When molybdenum difluoride dioxide (Cmcm) (temperature: 300 K) is calculated with r²SCAN+rVV10, the frequency ω at which the normalized cumulative κ_L reaches 50% is 101 cm-1 and the frequency ω at which the normalized cumulative κ_L reaches 90% is 650 cm-1.

We ran r2SCAN on Cl3Nd3O6U (P6_3/m) (temperature: 300 K) and found that its frequency ω at which the normalized cumulative κ_L reaches 50% is 47 cm-1 and its frequency ω at which the normalized cumulative κ_L reaches 90% is 401 cm-1.

We ran r2SCAN on La2O8S2Ta3 (Pnnm) (temperature: 600 K) and found that its frequency ω at which the normalized cumulative κ_L reaches 50% is 47 cm-1 and its frequency ω at which the normalized cumulative κ_L reaches 90% is 241 cm-1.

When Cu2S2Se2SnZn (Fmm2) (temperature: 300 K) is calculated with r2SCAN, the frequency ω at which the normalized cumulative κ_L reaches 50% is 33 cm-1 and the frequency ω at which the normalized cumulative κ_L reaches 90% is 73 cm-1.